Within r²SCAN, YNbN2 [I41/amd] is found to have a magnetic moment of 0.00 μB/formula unit.
AlFe2Hf [Fm-3m] was studied in r²SCAN (remark: other calculations of this phase find no net moment), where its magnetic moment equals 0.97 μB/formula unit.
Within r2SCAN+rVV10, OSc6Sn2 [Fm-3m] is found to have a magnetic moment of 4.46 μB/formula unit.
MoRu [Pm-3m] was studied in HISS (remark: another spin order may be lower), where its magnetic moment equals 1.78 μB/formula unit.
Within r²SCAN, BN5Zr3 [P2/m] is found to have a magnetic moment of 0.00 μB/formula unit.
Within r2SCAN+U, HNiO2 [P2_1/c] is found to have a magnetic moment of 1.0 μB/formula unit.
Within r²SCAN, AgMgPd [P-3m1] is found to have a magnetic moment of 0.00 μB/formula unit.
F4OS2 [P1] was studied in r2SCAN+D4, where its magnetic moment equals 0.00 μB/formula unit.